DFT results

With r2SCAN meta-GGA, we obtain for hydrogen at an interstitial site in Ba4(CN2)N2 (space group Pnma) (remark: may include the filling of a band) an interstitial hydrogen binding energy of 0.13 eV.